DFT results

DFT (r2SCAN) predicts that Sc3Zr2Bi3 (space group P63/mcm) has a mean imaginary part of the interband dielectric function from 800 to 2500 nm of 26.
DFT (r2SCAN) predicts that trigonal LaRhTe (space group P3m1) has a mean imaginary part of the interband dielectric function from 800 to 2500 nm of 11.